Calculated properties

We ran MACE-MPA-0 (machine-learned potential) on PtCo$_{3}$Si$_{4}$ in R3 and found that its unit cell volume (hexagonal axes) is 280.9 Å³ and its number of atoms in the cell is 24.
We ran PBE on EuMgS$_{2}$ in R$\bar{3}$m and found that its unit cell volume (hexagonal axes, Z = 3) is 259.2 Å³.
When Tl$_{2}$BaCl$_{4}$ in I$\bar{4}$2d is calculated with r²SCAN+rVV10, the unit cell volume is 821.5 Å³ and the number of atoms in the cell is 28.
We ran HISS on Cs$_{2}$Rb$_{2}$Mg$_{4}$Sb$_{3}$As in I4mm and found that its unit cell volume is 819.0 Å³ and its number of formula units Z is 2.
We ran PET-OMat-S (machine-learned potential) on Ti$_{2}$MnRh$_{2}$CuGa$_{2}$ in P$\bar{4}$m2 and found that its unit cell volume is 110.3 Å³ and its number of atoms in the cell is 8.
When TaNbN$_{2}$ in Imm2 is calculated with SevenNet-l3i5+D3(BJ) (machine-learned potential), the unit cell volume is 85.77 Å³ and the number of formula units Z is 2.
When ZrMo$_{5}$C$_{6}$ in P4/mmm is calculated with PET-MAD-S 1.6 (machine-learned potential), the unit cell volume is 129.2 Å³, the number of atoms in the cell is 12 and the volume per atom is 10.76 Å³.
When Ta$_{2}$Ni$_{2}$Os in I4/mmm is calculated with r2SCAN, the unit cell volume (Z = 2) is 140.8 Å³.